First-principles data

Compound & Symmetry & Case & Theory & Remark & Result \\
\hline
Ba6IrPtAu2 & R3 & - & r2SCAN meta-GGA & - & second-order elastic constant C$_{15}$ -0.6 GPa \\
tetragonal Ti$_5$FePd$_{14}$ & P4/m & - & r2SCAN meta-GGA & - & volumetric mass density 10.11 g/cm³; decomposition energy (negative if stable) 27 meV/atom; energy of cohesion 4.87 eV atom⁻¹; D(E$_F$) 0.38 per eV per atom \\
Ba4HfS6 & R-3c & - & r2SCAN+rVV10 & - & basal-plane hole effective mass 2.5 m_0; hole mass parallel to the c-axis 2.8 m_0 \\
tetragonal Hg$_5$Cd$_5$Te$_2$S$_8$ & P$\bar{4}$ & - & r2SCAN+rVV10 & - & calculated bandgap energy 0.41 eV \\
TiSb$_2$ (101) on an Ag$_2$BaS$_2$ (10$\bar{1}$1) substrate & - & - & r2SCAN+rVV10 & this method failed a lab check: work of separation & work of separation per unit area 0.71 J/m² \\
monoclinic ordered Hf$_{0.5}$Ti$_{1.5}$N & C2/m & - & r2SCAN meta-GGA & - & bare intraband plasma frequency ħω_p 2.45 eV; minimum unscreened plasma energy over polarizations 1.70 eV; lowest plasmon energy 16.16 eV; solar absorptance of an opaque sample 46 %; visible light transmittance of a 10 nm film 24 %; width of the hyperbolic region 0.00 eV \\
tetragonal YCu$_4$Zn$_4$Ga$_4$ & I4/mmm & - & r2SCAN meta-GGA & - & G-modulus 71.1 GPa; E 176 GPa \\
orthorhombic Bi$_3$GaS$_6$ & Cmc2$_1$ & - & r2SCAN+rVV10 & - & G-modulus 20.1 GPa; E 54.4 GPa; ν 0.35; volumetric mass density 6.05 g/cm³; bulk modulus B 59.9 GPa; universal elastic anisotropy index 0.32 \\
tetragonal LaAlSi & I4$_1$md & - & r2SCAN meta-GGA & - & average La Bader charge 1.35 e; average Al Bader charge 0.99 e; average Si Bader charge -2.34 e \\
ordered Hf$_{0.5}$Zr$_{0.5}$O$_2$ & Pc & Zr monovacancy neighboring H at an interstitial site, alloy in an ordered configuration & r2SCAN meta-GGA & - & E(−/3−) - E$_{VBM}$ 0.82 eV \\
tetragonal TaV$_2$ & I4/mmm & same cell size and shape as ZrV$_2$ & r2SCAN meta-GGA & - & density of states within about 0.2 eV of the Fermi energy 1.644 states/eV per atom; mean Fermi speed 3.148 10⁵ m/s; polarization-averaged intraband plasma energy 5.483 eV; Drude plasma frequency for light polarized in the basal plane 6.018 eV; ħω_p,c 4.212 eV; product of resistivity and electron mean free path, averaged over directions 5.793 10⁻¹⁶ Ω m² \\
BaCaTe2 & Fd-3m & - & HSE06 hybrid DFT & - & calculated bandgap energy 2.11 eV \\
ScFePd6 & Fm-3m & - & r2SCAN meta-GGA & - & plasma frequency ω$_p$ 4.51 eV; r.m.s. Fermi speed 5.04 ×10⁵ m/s; figure of merit ρ$_{0λ}$ 14.5 ×10⁻¹⁶ Ω m²; spin polarisation of the current 35 % \\
trigonal SrRuFeO$_6$ & P$\bar{3}$1m & - & r2SCAN meta-GGA & not the ground state; doubtful & magnetization M 0.32 μ_B/atom \\
VMo3 & Immm & - & r2SCAN meta-GGA & - & G-modulus 112 GPa; E 293 GPa; ν 0.31; volumetric mass density 9.38 g/cm³; bulk modulus B 256 GPa; universal elastic anisotropy index 0.40 \\
orthorhombic Ag$_3$InCu$_2$Sn$_2$ & Amm2 & - & HISS & doubtful: it relaxed to a cell whose proportions differ from the given one's by over 8% & density of states within about 0.2 eV of the Fermi energy 0.214 states/eV per atom \\